{"compound": "AuCu₄Pd₅Ni₂", "space_group": "#51", "method": "r2SCAN", "average volume per atom [Å^3/atom]": 13.3}